formula & space group & functional & result \\
\hline
monoclinic C$_{10}$H$_{14}$CuIS$_{2}$ & C2/m, no. 12 & r2SCAN+rVV10 & cell volume 1261 Å³; number of atoms in the cell 112 \\
Cd2SeTe & P3m1 & DFT-PBEsol & unit-cell volume 254.2 Å³; number of atoms in the cell 8 \\
rhombohedral SrMgS$_{2}$O$_{8}$ & R-3, no. 148 & SevenNet-l3i5 (machine-learned potential) & unit cell volume (hexagonal axes) 442.3 Å³; number of formula units Z 3 \\
cubic FeRh$_{3}$C & Pm-3m, no. 221 & DFT (r2SCAN) & unit-cell volume 64.00 Å³; number of formula units Z 1 \\
monoclinic Mg$_{4}$SnSiO$_{8}$ & C2/m, no. 12 & rigid-ion Morse (force field) & unit-cell volume (28 atoms) 304.7 Å³ \\
trigonal RbAg$_{2}$SbS$_{4}$ & P3$_{2}$21, no. 154 & HSE06+D3 & cell volume 613.9 Å³; number of formula units Z 3 \\
rhombohedral BiI3 & R-3 & PBE+D3(BJ) & unit cell volume (hexagonal axes) 1013 Å³; number of atoms in the cell 24; volume per atom 42.22 Å³ \\
orthorhombic PtSi$_{4}$ & Ccce, no. 68 & DFT-PBEsol & unit cell volume 303.5 Å³; number of formula units Z 4 \\
rhombohedral ordered Ga$_{0.4}$Al$_{0.6}$Sb & R3m, no. 160 & DFT-PBE & conventional cell volume (hexagonal axes, 30 atoms) 904.8 Å³; volume per atom 30.16 Å³ \\
In4SiS3 & P2/c & PET-OMAD-S (machine-learned potential) & unit cell volume (Z = 2) 343.3 Å³ \\
hexagonal Lu$_{2}$In & P6$_{3}$/mmc, no. 194 & DFT-PBE & volume of the unit cell (6 atoms) 158.8 Å³ \\
tetragonal tantalum(IV) oxide & I4$_{1}$/amd, no. 141 & DFT (r2SCAN) & unit cell volume 141.5 Å³; number of atoms in the cell 12 \\
hexagonal Cu$_{3}$Sn$_{2}$ & P-6m2, no. 187 & DFT (r2SCAN) & cell volume (Z = 1) 85.95 Å³ \\
defect chalcopyrite CdGa2Te4 & I-4 & DFT-PBE & cell volume V (Z = 2) 471.3 Å³ \\
rhombohedral Cs$_{3}$In$_{3}$As$_{2}$ & R-3m, no. 166 & MACE-MPA-0 (machine-learned potential) & volume of the unit cell (hexagonal axes, Z = 3) 917.7 Å³ \\
orthorhombic potassium monoferrite & Immm, no. 71 & r2SCAN+U & conventional cell volume (Z = 4) 265.6 Å³ \\
trigonal Rb$_{2}$BaO$_{2}$ & P-3m1, no. 164 & r2SCAN+rVV10 & cell volume V 121.0 Å³; number of atoms in the cell 5 \\
inverse perovskite Ba$_{3}$PbO & - & DFT-PBEsol & volume of the conventional unit cell (Z = 1) 160.0 Å³ \\
vacancy-ordered double perovskite Cs2PtBr6 & Fm-3m & DFT (r2SCAN) & conventional cell volume (Z = 4) 1259 Å³ \\
CdZn2STeSe & I2_12_12_1 & hybrid DFT (HSE06) & unit-cell volume (24 atoms) 552.8 Å³; volume per atom 23.03 Å³ \\
orthorhombic CsRb$_{2}$Pd$_{4}$Sn$_{2}$ & Fmm2, no. 42 & r2SCAN+rVV10 & conventional cell volume (36 atoms) 1336 Å³ \\
cubic Ba$_{2}$Sr$_{6}$Ag & Fm-3m, no. 225 & r2SCAN+rVV10 & unit-cell volume (36 atoms) 1948 Å³ \\
tetragonal Y$_{4}$Ga$_{2}$N & I4/mmm, no. 139 & DFT-PBEsol & conventional cell volume 315.8 Å³; number of atoms in the cell 14 \\
SnO2 & C2221 & PET-OMat-S (machine-learned potential) & volume of the unit cell 559.3 Å³; number of atoms in the cell 24 \\